crystal; space group; method; result
Si3O4F4; I-42d, #122; r²SCAN; mean atomic volume 16.5 A^3/atom
AuTlF4; I4/mcm, #140; HSE06; calculated bandgap energy 2.64 eV